Computed values

| Formula | Symmetry | Theory | Result |
|---|---|---|---|
| TiO2 | Pmmn, No. 59 | PET-OMat-S+D3(BJ) (machine-learned potential) | unit cell volume (6 atoms) 67.93 Å³ |
| Cs2TeI6 | Fm-3m, No. 225 | PW91 | cell volume V (Z = 4) 1708 Å³ |
| CaFe2ScN3 | P2/m, No. 10 | r2SCAN | cell volume V (Z = 2) 181.3 Å³ |
| MnCu48Sn15 | Fmm2, No. 42 | r2SCAN | volume of the unit cell (Z = 4) 3571 Å³ |
| CdAl2SnAs4 | I-4, No. 82 | r²SCAN+rVV10 | unit-cell volume (Z = 2) 401.3 Å³ |
| Ag2CdGeTe4 | I-4 | r2SCAN | cell volume 516.7 Å³; number of formula units Z 2; volume per atom 32.29 Å³ |
| Zr2Al3 | Fdd2, No. 43 | r2SCAN | unit cell volume 743.6 Å³; number of atoms in the cell 40 |
| K2Be2MnS4 | I222, No. 23 | r2SCAN | cell volume (36 atoms) 724.7 Å³ |
| CrNb10VAsTe15 | Pm, No. 6 | r2SCAN | conventional cell volume (28 atoms) 727.4 Å³; volume per atom 25.98 Å³ |
| Zr3Ti6CN2 | C2/m | HISS | volume of the unit cell (24 atoms) 363.8 Å³ |
| B82 Ni2In | - | PW91 | cell volume (Z = 2) 84.45 Å³ |
| Sr2In7Si | P-4m2, No. 115 | r2SCAN | unit cell volume (10 atoms) 283.5 Å³; volume per atom 28.35 Å³ |